Simulation summary

1. K2MnCl2F2 (space group I4/mmm): r²SCAN+U main component V_zz of the EFG tensor at F 6.63 ×10²¹ V/m², fluorine electric field gradient (EFG) asymmetry parameter 0.19
2. CaCo4As12 (space group Im-3): r2SCAN main component V_zz of the EFG tensor at Ca 0.00 ×10²¹ V/m², main component V_zz of the EFG tensor at Co -0.97 ×10²¹ V/m², cobalt electric field gradient (EFG) asymmetry parameter 0.00, unsigned quadrupole coupling constant (QCC) of Co 9.89 MHz, frequency of the uppermost Co NQR line 2.12 MHz, main component V_zz of the EFG tensor at As -12.2 ×10²¹ V/m²
3. AcGaOS2 (space group Pbcm): r2SCAN main component V_zz of the EFG tensor at O 6.20 ×10²¹ V/m², oxygen electric field gradient (EFG) asymmetry parameter 0.47, unsigned quadrupole coupling constant (QCC) of O 3.84 MHz, frequency of the uppermost O NQR line 1.11 MHz
4. Rh3PdPt4 (space group I4/mmm): r2SCAN main component V_zz of the EFG tensor at Pd -0.66 ×10²¹ V/m², palladium electric field gradient (EFG) asymmetry parameter 0.00, unsigned quadrupole coupling constant (QCC) of Pd 10.5 MHz, frequency of the uppermost Pd NQR line 3.14 MHz
5. Ba2InAlTe5 (space group Cmc2_1): r²SCAN+rVV10 main component V_zz of the EFG tensor at In 3.39 ×10²¹ V/m², indium electric field gradient (EFG) asymmetry parameter 0.57, unsigned quadrupole coupling constant (QCC) of In 63.4 MHz, frequency of the uppermost In NQR line 10.3 MHz, main component V_zz of the EFG tensor at Al 0.72 ×10²¹ V/m², aluminum electric field gradient (EFG) asymmetry parameter 0.97
6. Tl2Ba2O5 (space group Pnma): r2SCAN main component V_zz of the EFG tensor at Ba 7.12 ×10²¹ V/m², barium electric field gradient (EFG) asymmetry parameter 0.23, unsigned quadrupole coupling constant (QCC) of Ba 40.6 MHz, frequency of the uppermost Ba NQR line 20.5 MHz
7. LiEuSb (space group Pnma): r²SCAN+rVV10 main component V_zz of the EFG tensor at Li 0.05 ×10²¹ V/m², lithium electric field gradient (EFG) asymmetry parameter 0.32, unsigned quadrupole coupling constant (QCC) of Li 0.046 MHz, frequency of the uppermost Li NQR line 0.023 MHz, main component V_zz of the EFG tensor at Eu 3.64 ×10²¹ V/m², europium electric field gradient (EFG) asymmetry parameter 0.45
8. Cs2Bi2Ga2O7 (space group P-3m1): r2SCAN main component V_zz of the EFG tensor at Cs 4.46 ×10²¹ V/m², cesium electric field gradient (EFG) asymmetry parameter 0.00, unsigned quadrupole coupling constant (QCC) of Cs 0.370 MHz, frequency of the uppermost Cs NQR line 0.079 MHz, main component V_zz of the EFG tensor at Bi -50.5 ×10²¹ V/m², bismuth electric field gradient (EFG) asymmetry parameter 0.00
9. ZrIn5 (space group Cm): r2SCAN main component V_zz of the EFG tensor at Zr -6.02 ×10²¹ V/m², zirconium electric field gradient (EFG) asymmetry parameter 0.29, unsigned quadrupole coupling constant (QCC) of Zr 25.6 MHz, frequency of the uppermost Zr NQR line 7.56 MHz
10. Mg3Ga2 (space group Immm): r2SCAN main component V_zz of the EFG tensor at Ga -3.05 ×10²¹ V/m², gallium electric field gradient (EFG) asymmetry parameter 0.15, unsigned quadrupole coupling constant (QCC) of Ga 12.6 MHz, frequency of the uppermost Ga NQR line 6.33 MHz
11. Sc3CBi (space group Cmmm): r2SCAN main component V_zz of the EFG tensor at C -0.42 ×10²¹ V/m², carbon electric field gradient (EFG) asymmetry parameter 0.35, main component V_zz of the EFG tensor at Bi -5.87 ×10²¹ V/m², bismuth electric field gradient (EFG) asymmetry parameter 0.09, unsigned quadrupole coupling constant (QCC) of Bi 59.9 MHz, frequency of the uppermost Bi NQR line 9.97 MHz
12. Li6CrF12 (space group R-3): r2SCAN main component V_zz of the EFG tensor at Li -0.122 ×10²¹ V/m², lithium electric field gradient (EFG) asymmetry parameter 0.41, unsigned quadrupole coupling constant (QCC) of Li 0.118 MHz, frequency of the uppermost Li NQR line 0.061 MHz, main component V_zz of the EFG tensor at Cr -0.79 ×10²¹ V/m², chromium electric field gradient (EFG) asymmetry parameter 0.00
13. La2Fe2Ge2C (space group C2/m): r2SCAN main component V_zz of the EFG tensor at La -4.48 ×10²¹ V/m², lanthanum electric field gradient (EFG) asymmetry parameter 0.72, unsigned quadrupole coupling constant (QCC) of La 22.3 MHz, frequency of the uppermost La NQR line 4.52 MHz, main component V_zz of the EFG tensor at Fe -4.40 ×10²¹ V/m², iron electric field gradient (EFG) asymmetry parameter 0.51
14. La2Pt4CuAs3 (space group P-4m2): r2SCAN main component V_zz of the EFG tensor at La -2.53 ×10²¹ V/m², lanthanum electric field gradient (EFG) asymmetry parameter 0.51, unsigned quadrupole coupling constant (QCC) of La 12.6 MHz, frequency of the uppermost La NQR line 2.63 MHz, main component V_zz of the EFG tensor at Cu 2.44 ×10²¹ V/m², copper electric field gradient (EFG) asymmetry parameter 0.00
15. CsRbI2 (space group P4/mmm): r²SCAN+rVV10 main component V_zz of the EFG tensor at Cs -1.27 ×10²¹ V/m², cesium electric field gradient (EFG) asymmetry parameter 0.00, unsigned quadrupole coupling constant (QCC) of Cs 0.105 MHz, frequency of the uppermost Cs NQR line 0.023 MHz, main component V_zz of the EFG tensor at Rb 0.44 ×10²¹ V/m², rubidium electric field gradient (EFG) asymmetry parameter 0.00
16. Cs4BrCl3 (space group Cmmm): r²SCAN+rVV10 main component V_zz of the EFG tensor at Br 0.28 ×10²¹ V/m², bromine electric field gradient (EFG) asymmetry parameter 0.75, unsigned quadrupole coupling constant (QCC) of Br 2.05 MHz, frequency of the uppermost Br NQR line 1.12 MHz